Calculated properties

LDA gives fluorite-type nickel disilicide (+2.25% biaxial strain in the (110) plane, other dimensions held) a lowest zone-centre optic mode frequency (negative when imaginary) of 281.9 cm-1. HSE06 predicts that orthorhombic LiAgPd2F8 in Cmmm, #65 has a max abs(m) in Pd atomic spheres of 0.64 μB. r2SCAN+rVV10 predicts that a neutral zirconium vacancy (V_Zr) in monoclinic ZrTiSe4 in P2/m, #10 (Zr-rich) has a defect formation energy without geometry optimisation of 7.83 eV and a total magnetic moment change ΔM of 0.0 μB. r2SCAN gives the (100) surface of V5Si3 in I4/mcm a surface energy σ of 2.8 J m⁻².